Simulation summary

Crystal	Space group	Functional	Shear modulus [GPa]	Young's modulus [GPa]
Al₄SiO₈	No. 14	r²SCAN	171	420